PET-OMAD-S (machine-learned potential) predicts that NaLiTeO4 [I-4] has a lowest optical phonon frequency at Γ (imaginary shown as negative) of 144.7 cm^-1. r2SCAN meta-GGA predicts that In3GaAs2Sb2 [Pmm2] has a lowest optical phonon frequency at Γ (imaginary shown as negative) of 43.83 cm^-1, a direction-averaged lattice contribution to the thermal conductivity at 300 K of 11.26 W/(m·K) and an average κ_L at 300 K (isotopically pure) of 11.31 W/(m·K). DFT (PBEsol) predicts that Al4NAs3 [Pmm2, no. 25] (keeping the Ga4NAs3 lattice) has a lowest optical phonon frequency at Γ (imaginary shown as negative) of 80.23 cm^-1. MACE-MPA-0 (machine-learned potential) gives Cr3Ga [Fm-3m, no. 225] a lowest optical phonon frequency at Γ (imaginary shown as negative) of 142.6 cm^-1. MACE-MPA-0 (machine-learned potential) predicts that CuAl5 [C2/m, no. 12] has a lowest optical phonon frequency at Γ (imaginary shown as negative) of 86.93 cm^-1. DFT (PBEsol) predicts that ScAl2N3 [I-4m2, no. 119] has a lowest optical phonon frequency at Γ (imaginary shown as negative) of 208.8 cm^-1, a mean clamped-ion dielectric constant of 5.564, a mean long-wavelength refractive index of 2.359 and a Δn (n_e − n_o) of 0.034. PET-OMat-S (machine-learned potential) gives Ta3Ge2Sn [P3m1] a lowest optical phonon frequency at Γ (imaginary shown as negative) of 20.27 cm^-1. DFT (PBEsol) gives Ba4N2HI [R-3m, no. 166] ([0001] axis strained uniaxially by +2.25%) a lowest optical phonon frequency at Γ (imaginary shown as negative) of 20.04 cm^-1. r2SCAN meta-GGA gives TiPt4Al [Cmmm, no. 65] a lowest optical phonon frequency at Γ (imaginary shown as negative) of 61.69 cm^-1. In the lab, In2O3 (Ia-3) shows an electronic permittivity of 4.5. In the lab, In2O3 (cubic, Tl2O3 type, Ia-3) shows a refractive index of 2.08 (at 589.3 nm). r2SCAN meta-GGA predicts that In2O3 [Pbca] has a lowest optical phonon frequency at Γ (imaginary shown as negative) of 61.55 cm^-1, a mean clamped-ion dielectric constant of 4.584 and a mean long-wavelength refractive index of 2.141. HSE06 hybrid DFT gives BeCu2BrCl3 [Cm, no. 8] ((010) plane strained biaxially by -0.8%) a lowest optical phonon frequency at Γ (imaginary shown as negative) of 51.98 cm^-1. DFT (PBEsol) predicts that kesterite-type Cu2ZnSiTe4 has a lowest optical phonon frequency at Γ (imaginary shown as negative) of 54.25 cm^-1.